DFT results

When O$_{2}$Pt$_{3}$S$_{2}$Te$_{2}$ in Cm, #8 is calculated with HSE06 hybrid DFT (remark: doubtful: it relaxed to a cell whose proportions differ from the given one's by over 8%), the volume of the conventional unit cell (18 atoms) is 333.9 Å³ and the volume per atom is 18.55 Å³.